Computed values

Q: What does PET-OMAD-S (machine-learned potential) give for GeSc2SeS3 (Imm2)?
A: The conventional cell volume is 288.4 Å³ and the number of atoms in the cell is 14.

Q: What does mBEEF give for K3CdH5 (I4/mcm)?
A: The conventional cell volume is 711.7 Å³, the number of formula units Z is 4 and the volume per atom is 19.77 Å³.

Q: What does SevenNet-0 (machine-learned potential) give for In2GaAlAs4 (Pmm2)?
A: The conventional cell volume is 212.5 Å³, the number of formula units Z is 1 and the volume per atom is 26.56 Å³.

Task: estimate the r²SCAN result for Sc4Ru2CuGa (R-3m).
Answer: conventional cell volume (hexagonal axes, 24 atoms) 407.3 Å³

Q: What does PET-OMAD-S (machine-learned potential) give for SrCaAuSb (F-43m)?
A: The conventional cell volume is 434.9 Å³, the number of atoms in the cell is 16 and the volume per atom is 27.18 Å³.

Task: estimate the r²SCAN result for NdRh3C (Pm-3m).
Answer: conventional cell volume 74.30 Å³ and number of atoms in the cell 5

Q: What does HSE give for GaAlO3 (Pna21)?
A: The conventional cell volume is 384.0 Å³ and the number of atoms in the cell is 40.

Task: estimate the GGA-PBEsol result for Cs3RbC4N4 (Fmm2).
Answer: conventional cell volume 1391 Å³ and number of atoms in the cell 48

Task: estimate the r²SCAN result for CaF2 (P-62m).
Answer: conventional cell volume 109.1 Å³, number of formula units Z 3 and volume per atom 12.12 Å³

Q: What does r²SCAN give for Ca3Au4Sn (R-3m)?
A: The conventional cell volume (hexagonal axes, 24 atoms) is 541.9 Å³.

Q: What does r2SCAN+U give for Ac5Np2O12 (P1)?
A: The conventional cell volume (19 atoms) is 349.2 Å³.

Q: What does r²SCAN give for La3Pd5Si (Imma)?
A: The conventional cell volume (36 atoms) is 758.5 Å³.

Task: estimate the HSE result for Rb2(Cl3)(ClO4) (I-42m).
Answer: conventional cell volume 516.2 Å³ and number of atoms in the cell 20

Q: What does GGA-PBEsol give for Ti4C2TeSe (P-6m2)?
A: The conventional cell volume (8 atoms) is 110.7 Å³ and the volume per atom is 13.83 Å³.

Q: What does r²SCAN give for Sc2HfTiAs4 (P2/m)?
A: The conventional cell volume is 156.2 Å³ and the number of atoms in the cell is 8.

Q: What does r2SCAN+rVV10 give for LuAcCl6 (C2)?
A: The conventional cell volume is 512.6 Å³ and the number of atoms in the cell is 16.

Q: What does MS-PBEl give for Mg4IrAgSn2 (P-6m2)?
A: The conventional cell volume (8 atoms) is 162.0 Å³.

Q: What does r2SCAN+rVV10 give for Sr2MgBr6 (P21/c)?
A: The conventional cell volume (Z = 2) is 529.2 Å³ and the volume per atom is 29.40 Å³.

Q: What does r²SCAN give for Ca3MgNb2N6 (P1)?
A: The conventional cell volume is 178.5 Å³, the number of atoms in the cell is 12 and the volume per atom is 14.87 Å³.

Q: What does GGA-PBEsol give for In (I4/mmm)?
A: The conventional cell volume is 51.02 Å³ and the number of atoms in the cell is 2.

Q: What does r2SCAN+rVV10 give for Sm12Ni27Sb20 (P-6)?
A: The conventional cell volume is 1110 Å³ and the number of atoms in the cell is 59.

Task: estimate the MACE-MPA-0 (machine-learned potential) result for Pt4Cu (I4/m).
Answer: conventional cell volume 149.5 Å³, number of formula units Z 2 and volume per atom 14.95 Å³

Q: What does r2SCAN+U give for AgV2O5 (Pmmn)?
A: The conventional cell volume is 198.6 Å³, the number of atoms in the cell is 16 and the volume per atom is 12.41 Å³.

Task: estimate the GGA-PBEsol result for Ir7RhNi2 (P3m1).
Answer: conventional cell volume (10 atoms) 134.1 Å³